Calculated properties

Crystal	Space group	Case	Theory	Remark	Result
Al4C2Ge	R3m	at 9 GPa	DFT (LDA)	doubtful: the k-mesh, or the interpolation on it, may be too coarse	DOS at EF 0.365 states/eV per atom
Mn2GaAl	Pmmm	-	WC	-	DOS at EF 0.514 states/eV per atom; spin polarization P close to the Fermi level -32.25 %; largest on-site spin moment 2.359 μB